DFT results

When Ba<sub>3</sub>YIrO<sub>6</sub> (R-3c) is calculated with r²SCAN, the unit-cell volume (hexagonal axes) is 1067 Å³ and the number of formula units Z is 6.
When HfTi<sub>2</sub>V<sub>2</sub>N<sub>5</sub> (R3m) is calculated with GGA-PBE, the unit cell volume (hexagonal axes) is 290.6 Å³, the number of atoms in the cell is 30 and the volume per atom is 9.686 Å³.
When BaRh<sub>2</sub>Ga (R-3m) is calculated with PET-OMAD-S (machine-learned potential), the conventional cell volume (hexagonal axes, Z = 3) is 272.8 Å³ and the volume per atom is 22.73 Å³.
When V<sub>3</sub>Os<sub>5</sub>CuGe (R3m) is calculated with r²SCAN, the unit cell volume (hexagonal axes, Z = 3) is 402.9 Å³ and the volume per atom is 13.43 Å³.
We ran r²SCAN on ZrSnO<sub>4</sub> (Cmmm) and found that its cell volume is 150.2 Å³ and its number of atoms in the cell is 12.
When zinc-blende GaAs (F-43m) is calculated with SCAN, the cell volume is 182.5 Å³ and the number of formula units Z is 4.
We ran PET-MAD-S 1.6 (machine-learned potential) on LaPdGa<sub>2</sub>Si (Imm2) and found that its unit-cell volume is 188.1 Å³, its number of atoms in the cell is 10 and its volume per atom is 18.81 Å³.
When PbSiP<sub>2</sub> (I-42d) is calculated with PET-OMat-S (machine-learned potential), the cell volume V is 371.9 Å³ and the number of formula units Z is 4.
When fluorite-type vanadium dihydride is calculated with r²SCAN, the cell volume (Z = 4) is 73.59 Å³ and the volume per atom is 6.132 Å³.
When NiCu<sub>5</sub> (C2/m) is calculated with r²SCAN, the unit cell volume is 134.7 Å³, the number of atoms in the cell is 12 and the volume per atom is 11.22 Å³.
We ran r²SCAN on YNi<sub>4</sub>Zn<sub>2</sub> (I4/mmm) and found that its cell volume V (Z = 2) is 188.4 Å³.
We ran r2SCAN+U on K<sub>3</sub>VF<sub>5</sub> (P6<sub>3</sub>/mcm) and found that its unit cell volume (Z = 2) is 282.4 Å³.
We ran SevenNet-0 (machine-learned potential) on RhCoAs (Pnma) and found that its volume of the conventional unit cell is 158.7 Å³ and its number of atoms in the cell is 12.
When HZn2PO5 (P-1) is calculated with SevenNet-0 (machine-learned potential), the conventional cell volume (Z = 2) is 203.8 Å³.
We ran HISS on Zr<sub>3</sub>Cu<sub>2</sub>NiGa<sub>3</sub> (P-62m) and found that its volume of the conventional unit cell is 143.3 Å³ and its number of atoms in the cell is 9.
When CaMn<sub>2</sub>O<sub>4</sub> (Pnma) is calculated with r2SCAN+U, the volume of the unit cell (Z = 4) is 298.5 Å³ and the volume per atom is 10.66 Å³.
When La<sub>3</sub>Ni<sub>7</sub>Ge (Pn-3m) is calculated with r²SCAN, the volume of the unit cell (Z = 4) is 728.6 Å³ and the volume per atom is 16.56 Å³.
We ran PET-OMAD-S (machine-learned potential) on RbAuS (Cmcm) and found that its unit cell volume (12 atoms) is 353.0 Å³.
When NbCr3C4 (Fmm2) is calculated with r²SCAN, the unit cell volume is 290.8 Å³ and the number of atoms in the cell is 32.
We ran GGA-PBE on α-cristobalite germanium dioxide and found that its unit-cell volume (Z = 4) is 189.7 Å³ and its volume per atom is 15.81 Å³.
When Ti2Pt2GeSi (P-4m2) is calculated with PW91, the unit cell volume is 105.5 Å³ and the number of atoms in the cell is 6.
When Ti<sub>5</sub>CN<sub>4</sub> (I4/mmm) is calculated with r2SCAN+rVV10, the cell volume (20 atoms) is 190.9 Å³.
When Zr2NbIr2 (Immm) is calculated with optPBE-vdW, the unit cell volume is 194.9 Å³ and the number of atoms in the cell is 10.
When Mg<sub>6</sub>ZrBi (Amm2) is calculated with r²SCAN, the volume of the conventional unit cell is 367.8 Å³ and the number of formula units Z is 2.
When Li8H6O6BrCl (Pm) is calculated with GGA-PBEsol, the unit-cell volume (Z = 1) is 250.1 Å³.
When TlAuS (Pmma) is calculated with r2SCAN+rVV10, the unit cell volume (6 atoms) is 154.9 Å³ and the volume per atom is 25.82 Å³.
When Pb4HgSTe4 (R3m) is calculated with HSE, the cell volume V (hexagonal axes) is 1258 Å³, the number of atoms in the cell is 30 and the volume per atom is 41.93 Å³.
We ran DFT-LDA on C<sub>2</sub>Cl<sub>4</sub>S<sub>2</sub> (P2<sub>1</sub>/c) and found that its cell volume (16 atoms) is 309.0 Å³.
When Ba<sub>5</sub>In (P4/mmm) is calculated with HSE, the unit cell volume (6 atoms) is 349.7 Å³.
When ZrGeSi<sub>4</sub>N<sub>8</sub> (I-4) is calculated with PET-OMat-S (machine-learned potential), the unit cell volume (28 atoms) is 308.7 Å³.
When Sr3TiMoO8 (R3m) is calculated with GGA-PBE, the volume of the unit cell (hexagonal axes, 39 atoms) is 610.8 Å³.
We ran r²SCAN on Ti<sub>2</sub>Ni<sub>9</sub>Cu (P4/mmm) and found that its unit cell volume is 134.0 Å³, its number of formula units Z is 1 and its volume per atom is 11.17 Å³.